DFT results

With PBEsol, we obtain for monoclinic sodium gold sulfide (Na₇Au₉S₈) [C2, no. 5] a conventional cell volume of 1073 Å³, a number of atoms in the cell of 48 and a volume per atom of 22.35 Å³.
With PBEsol, we obtain for Al4NP3 [Amm2] a conventional cell volume (16 atoms) of 280.2 Å³.
Calculations on tetragonal KIn₄ intermetallic [I4/mmm, no. 139] with r2SCAN+rVV10 yield a conventional cell volume (Z = 2) of 292.7 Å³.
Calculations on NbMo3S6Se2 [Pm] with r2SCAN+D3(BJ) yield a conventional cell volume of 226.2 Å³ and a number of formula units Z of 1.
Calculations on monoclinic KLaSiTe₄ [P2₁, no. 4] with r2SCAN+rVV10 yield a conventional cell volume of 499.2 Å³ and a number of formula units Z of 2.
Calculations on Au4AgSn3 [Pmm2] with optB88-vdW (remark: doubtful: it relaxed to a cell whose proportions differ from the given one's by over 8%) yield a conventional cell volume of 186.7 Å³ and a number of atoms in the cell of 8.
With HSE12, we obtain for Sr2Cd4AlInSi2 [C2] a conventional cell volume of 480.1 Å³, a number of formula units Z of 2 and a volume per atom of 24.01 Å³.
With r2SCAN, we obtain for tetragonal Cd₂SnSiP₄ [I4̄, no. 82] a conventional cell volume of 373.1 Å³ and a number of atoms in the cell of 16.
With r2SCAN+rVV10, we obtain for rhombohedral indium titanium chloride (In₂Ti₃Cl₈) [R3m, no. 160] a conventional cell volume (hexagonal axes, 39 atoms) of 959.0 Å³.
With r2SCAN, we obtain for cubic CaCd₂In intermetallic [Fm3̄m, no. 225] a conventional cell volume of 384.6 Å³ and a number of atoms in the cell of 16.
With PBEsol, we obtain for trigonal cadmium zinc selenide (CdZnSe₂) [P3m1, no. 156] a conventional cell volume of 202.0 Å³, a number of atoms in the cell of 8 and a volume per atom of 25.26 Å³.
With PBEsol, we obtain for PbGe5Se6 [P-62m] a conventional cell volume (Z = 1) of 274.3 Å³.
With PBE, we obtain for rhombohedral Sn₂Ge₃Si₃ [R3m, no. 160] a conventional cell volume (hexagonal axes) of 608.9 Å³, a number of atoms in the cell of 24 and a volume per atom of 25.37 Å³.
Calculations on NbTaSi2C4 [P3m1] with HSEsol yield a conventional cell volume of 96.50 Å³ and a number of atoms in the cell of 8.
Calculations on tetragonal calcium platinum silver antimonide (Ca₂Pt₄AgSb₃) [P4̄m2, no. 115] with PBEsol yield a conventional cell volume (10 atoms) of 215.5 Å³ and a volume per atom of 21.55 Å³.
With GFN1-xTB (tight binding), we obtain for trigonal Si₃CGe₂ [P3m1, no. 156] a conventional cell volume (Z = 1) of 113.3 Å³.
Calculations on BiTeF [P63mc] with PBEsol+SOC yield a conventional cell volume of 160.1 Å³ and a number of atoms in the cell of 6.
Calculations on orthorhombic zinc tungsten nitride (Zn₃WN₄) [Pmn2₁, no. 31] with r2SCAN yield a conventional cell volume of 194.9 Å³ and a number of formula units Z of 2.
Calculations on tetragonal Zr₄MoGa₃ intermetallic [I4/mcm, no. 140] with PET-OMat-S (machine-learned potential) yield a conventional cell volume of 606.4 Å³ and a number of formula units Z of 4.
With r2SCAN+rVV10, we obtain for triclinic C₄H₁₇N₈O₄PS₂ [P1̄, no. 2] a conventional cell volume (Z = 2) of 659.5 Å³ and a volume per atom of 9.160 Å³.
Calculations on ZrZn2Ga [I4/mmm] with OFR2 yield a conventional cell volume of 132.4 Å³ and a number of atoms in the cell of 8.
Calculations on orthorhombic BaPr₄Cu₄ intermetallic [Immm, no. 71] with r2SCAN+rVV10 yield a conventional cell volume of 492.7 Å³, a number of formula units Z of 2 and a volume per atom of 27.37 Å³.
With r2SCAN, we obtain for orthorhombic silver scandium fluoride (Ag₂ScF₅) [Pnma, no. 62] a conventional cell volume of 416.0 Å³, a number of formula units Z of 4 and a volume per atom of 13.00 Å³.
With PBE, we obtain for orthorhombic TiSiO₄ [Pmn2₁, no. 31] a conventional cell volume (12 atoms) of 112.2 Å³.
Calculations on A15 Nb₃Sn [Pm3̄n, no. 223] with r2SCAN-L yield a conventional cell volume of 149.9 Å³, a number of atoms in the cell of 8 and a volume per atom of 18.74 Å³.
With rev-vdW-DF2, we obtain for rhombohedral thallium magnesium selenide (Tl₂MgSe₂) [R3̄m, no. 166] a conventional cell volume (hexagonal axes, 15 atoms) of 420.9 Å³.
Calculations on orthorhombic cadmium mercury bromide (CdHg₃Br₈) [Pmm2, no. 25] with LDA yield a conventional cell volume of 365.3 Å³ and a number of formula units Z of 1.
With HSE06, we obtain for GaBNP [Pmc21] a conventional cell volume of 93.99 Å³, a number of formula units Z of 2 and a volume per atom of 11.75 Å³.
With PBEsol, we obtain for LaAu2ZnGa [I-4m2] a conventional cell volume (Z = 2) of 204.9 Å³.
Calculations on cubic NiRhIr₆ intermetallic [Fm3̄m, no. 225] with r2SCAN yield a conventional cell volume (Z = 4) of 442.9 Å³ and a volume per atom of 13.84 Å³.
Calculations on tetragonal CrSeO₆ [P4/mmm, no. 123] with r2SCAN yield a conventional cell volume (8 atoms) of 91.87 Å³.
Calculations on wurtzite MgTe [P63mc] with HSE06 yield a conventional cell volume (4 atoms) of 135.3 Å³.